Computed values

According to WC, K2Ag2TiS4 (C222) has a computed smallest direct gap of 1.804 eV.
According to DFT (r2SCAN), ScRhB4 (Cmmm) (remark: metallic, and in good metals electrons carry most of the heat) has a bulk over shear modulus of 1.50, a longitudinal sound speed of 8.91 km/s, a transverse sound speed of 5.30 km/s, a mean sound speed of 5.87 km/s, a Debye temperature of 826 K and a minimum lattice thermal conductivity of 2.4 W/(m K).
At the DFT (r2SCAN) level, epsilon-Cu3Sn(100) (Pmmn) shows a work function of 4.7 eV.
At the SevenNet-0 (machine-learned potential) level, Ba7GaBi2O2 (I4/mmm) shows an elastic constant C44 of 11.84 GPa, a Poisson's ratio (Hill average) of 0.354, a longitudinal speed of sound in a polycrystal of 2.942 km/s, a transverse speed of sound in a polycrystal of 1.398 km/s and an elastic Debye temperature of 140.5 K.
At the DFT (r2SCAN) level, HfZr2Ru3 (P4/mmm) shows a resistivity from phonons at 300 K (in the basal plane) of 6.245 μΩ cm, a resistivity from phonons at 300 K (along c) of 6.905 μΩ cm, an electron-phonon coupling constant λ of 0.146 and an electrons' mean free path at 300 K of 37.81 nm.
According to r2SCAN+U, Fe4Ga2O9 (C2/m) has a shear modulus of 68 GPa and a Young's modulus of 181 GPa.
At the DFT (r2SCAN) level, Cd3Zr2O7 (Cmc2_1) shows a lattice thermal conductivity along a at 300 K by the Boltzmann equation in r2SCAN of 1.85 W/(m K), a lattice thermal conductivity along b at 300 K by the Boltzmann equation in r2SCAN of 2.23 W/(m K), a lattice thermal conductivity along c at 300 K by the Boltzmann equation in r2SCAN of 2.28 W/(m K), a free path beyond which half of the heat is carried at 300 K by the Boltzmann equation in r2SCAN of 10.1 nm, a mean lattice thermal conductivity with one isotope of each element at 300 K by the Boltzmann equation in r2SCAN of 2.13 W/(m K) and a share of the heat-carrying phonons' scattering that is by four-phonon collisions at 300 K by the Boltzmann equation in r2SCAN of 26.0 %.
According to DFT (PBEsol), Sc2Zr3Zn2(11-20) (R3m) (film 11.9 angstroms in thickness) has a work function of 3.9 eV.
According to r2SCAN+rVV10, Pd3V2S8 (P-3m1) (remark: without LO-TO splitting) has a top optical phonon of 575 cm-1.
According to r2SCAN+rVV10, LiPbBiCl6 (P-31c) has a mean Bader charge (Li) of 0.92 e, a mean Bader charge (Pb) of 1.38 e, a mean Bader charge (Bi) of 1.77 e and a mean Bader charge (Cl) of -0.68 e.
At the r2SCAN+U level, Ni2HfSnO6 (R3) shows an energy above hull of 44 meV/atom, a density of 7.61 g/cm³ and a formation energy with spin-orbit coupling of -2.206 eV/atom.
At the DFT (r2SCAN) level, CeYbS3 (Cmcm) shows an electrons per atom (filled shells, Ce 5d) of 1.8, an electrons per atom (filled shells, Ce 4f) of 1.0, an electrons per atom (filled shells, Yb 5d) of 1.8, an electrons per atom (filled shells, Yb 4f) of 13.3 and a band centre from the Fermi level (filled shells, Yb 4f) of -1.26 eV.
At the r2SCAN+U+rVV10 level, NH4Ni(HCO2)Cl2 (C2/c) shows a quadrupole coupling size (Ni) of 11.4 MHz, a highest NQR line (Ni) of 5.69 MHz, a field gradient Vzz (C) of 4.22 ×10²¹ V/m², a field gradient's asymmetry (C) of 0.67, a field gradient Vzz (O) of -10.9 ×10²¹ V/m² and a field gradient's asymmetry (O) of 0.78.
At the r2SCAN+U level, LiFe(SeO4)2 (C2/m) shows an elastic constant (C11) of 98.4 GPa, an elastic constant (C12) of 44.6 GPa, an elastic constant (C13) of 15.6 GPa, an elastic constant (C22) of 190 GPa, an elastic constant (C23) of 20.9 GPa and an elastic constant (C33) of 47.2 GPa.
According to BEEF-vdW, Ba2CoAgN (P4/mmm) has an elastic constant C33 of 190.3 GPa, an elastic constant C44 of 19.12 GPa, a Poisson's ratio (Hill average) of 0.276, a longitudinal speed of sound in a polycrystal of 3.812 km/s, a transverse speed of sound in a polycrystal of 2.119 km/s and an elastic Debye temperature of 241.7 K.
At the DFT (r2SCAN) level, GdCu2 (Imma) shows a plasma frequency of 3.46 eV, a rms Fermi velocity of 3.76 ×10⁵ m/s, a resistivity times mean free path of 16.8 ×10⁻¹⁶ Ω m², a lowest plasma frequency of 2.96 eV, a highest plasma frequency of 3.81 eV and a resistivity times mean free path along best axis of 15.0 ×10⁻¹⁶ Ω m².
According to SCAN+rVV10, Cd4Zn2SeS3Te2 (C2) (remark: doubtful) has a hole mass (harmonic mean over directions) of 0.592 m_e.
According to derived from AMSET without the carriers' screening of phonons (r2SCAN's bands fitted to HSE06's, with spin-orbit coupling), and from the phonons' Boltzmann equation (r2SCAN+rVV10), HfSe2 (P-3m1) (temperature: 300) has a peak figure of merit with holes at 600 K for the lattice scaled from 300 K of 0.11.
According to DFT (r2SCAN), SrCdAsF (P4/nmm) has a mean Bader charge (Sr) of 1.62 e, a mean Bader charge (Cd) of 0.42 e, a mean Bader charge (As) of -1.16 e and a mean Bader charge (F) of -0.88 e.
At the DFT (r2SCAN) level, Sr2HgIrO6 (R-3) shows an energy above hull of 46 meV/atom, a cohesive energy of 4.51 eV/atom, a density of 7.87 g/cm³ and a formation energy with spin-orbit coupling of -1.696 eV/atom.
At the DFT (r2SCAN) level, Sc2HfS4 (Cmmm) shows an elastic constant (C44) of 46.0 GPa, an elastic constant (C55) of 70.0 GPa and an elastic constant (C66) of 41.5 GPa.
According to r2SCAN+rVV10, a P6_3/mmc Ti(10-10)/Pnma LaRhO3(110) junction has a shortest distance across of 1.92 Å and an interface dipole of 1.02 eV.
At the r2SCAN with HSE06 band edges level, Sr vacancy in Sr4Nb2O9 (P63/m) (site 4f at 1/3 2/3 0.14, in the growth that favours it most) (remark: further charges may be stable) shows a formation energy with Fermi level at valence band top (charge +2) of 1.95 eV, a formation energy with Fermi level at valence band top (charge 0) of 3.42 eV, a formation energy with Fermi level at valence band top (charge -1) of 4.58 eV and a formation energy with Fermi level at valence band top (charge -2) of 6.34 eV.
At the r2SCAN+rVV10 level, the (10-2) surface of BiAlS3 (P21/c) (ending in S over Bi, from the bulk band edges) shows a surface electron affinity of 3.4 eV.